Simulation summary

Q: What does r2SCAN+U give for manganese cordierite Mn2Al4Si5O18 (at a temperature of 300 K)?
A: The intragrain lattice thermal conductivity along a for a grain size of 100 nm is 3.1 W/(m·K), the phonon thermal conductivity in the b direction inside one 100 nm grain is 2.9 W/(m·K) and the c-axis κ_ph within one 100 nm crystallite is 4.2 W/(m·K).

Task: estimate the DFT-r2SCAN result for SrCaIn4O8 [R3m, no. 160] (at a temperature of 300 K).
Answer: intragrain lattice thermal conductivity along a for a grain size of 100 nm 3.4 W/(m·K), phonon thermal conductivity in the b direction inside one 100 nm grain 3.4 W/(m·K) and c-axis κ_ph within one 100 nm crystallite 3.3 W/(m·K)

Q: What does DFT-r2SCAN give for BaPt2S4 [P21/m, no. 11] (at a temperature of 300 K)?
A: The intragrain lattice thermal conductivity along a for a grain size of 100 nm is 2.0 W/(m·K), the phonon thermal conductivity in the b direction inside one 100 nm grain is 3.4 W/(m·K) and the c-axis κ_ph within one 100 nm crystallite is 1.1 W/(m·K).

Task: estimate the r2SCAN+U result for SrMn2(P2O7)2 [P-1] (at 300 K).
Answer: intragrain lattice thermal conductivity along a for a grain size of 100 nm 2.6 W/(m·K), phonon thermal conductivity in the b direction inside one 100 nm grain 2.3 W/(m·K) and c-axis κ_ph within one 100 nm crystallite 1.8 W/(m·K)

Q: What does DFT-r2SCAN give for SrMnN2 [P21/c] (at 300 K)?
A: The intragrain lattice thermal conductivity along a for a grain size of 100 nm is 2.1 W/(m·K), the phonon thermal conductivity in the b direction inside one 100 nm grain is 2.0 W/(m·K) and the c-axis κ_ph within one 100 nm crystallite is 2.0 W/(m·K).

Task: estimate the DFT-r2SCAN result for CoGa2S4 [I-4] (at 600 K).
Answer: intragrain lattice thermal conductivity along a for a grain size of 100 nm 3.9 W/(m·K), phonon thermal conductivity in the b direction inside one 100 nm grain 3.9 W/(m·K) and c-axis κ_ph within one 100 nm crystallite 5.1 W/(m·K)

Q: What does DFT-r2SCAN give for titanite-type CaSi2O5 [C2/c, no. 15] (at a temperature of 600 K)?
A: The intragrain lattice thermal conductivity along a for a grain size of 100 nm is 4.3 W/(m·K), the phonon thermal conductivity in the b direction inside one 100 nm grain is 4.7 W/(m·K) and the c-axis κ_ph within one 100 nm crystallite is 5.0 W/(m·K).

Q: What does r2SCAN+rVV10 give for Cu2CdSiTe2Se2 [Fmm2] (at 300 K)?
A: The intragrain lattice thermal conductivity along a for a grain size of 100 nm is 2.0 W/(m·K), the phonon thermal conductivity in the b direction inside one 100 nm grain is 1.8 W/(m·K) and the c-axis κ_ph within one 100 nm crystallite is 1.3 W/(m·K).